Simulation summary

r2SCAN gives AlHgTi6N2 (space group Fm-3m, #225) a total magnetic moment per atom of 0.00 Bohr magnetons per atom. HSE06 predicts that SnSc2F8 (space group Cmc21, #36) has a computed energy band gap of 4.20 eV.